Calculated properties

With r2SCAN+D3(BJ), we obtain for BN (space group F-43m) a unit cell volume of 46.85 Å³ and a number of formula units Z of 4.
Calculations on CaMgHgF6 (space group Imm2) with DFT-PBEsol yield a cell volume of 225.6 Å³ and a number of atoms in the cell of 18.
Calculations on L12 Nb3Si with DFT-PBEsol yield a unit-cell volume (4 atoms) of 66.12 Å³.
Calculations on SnO (space group Pmn21) with DFT (LDA) yield a cell volume V (4 atoms) of 68.66 Å³.